Computed values

| formula | space group | method | result |
|---|---|---|---|
| CuPbSbTe3 | #11 | MACE-MPA-0 (machine-learned potential) | unit-cell volume (12 atoms) 386.9 Å³ |
| S2SnTe2Zr | #164 | LDA | unit-cell volume 152.5 Å³; number of formula units Z 1 |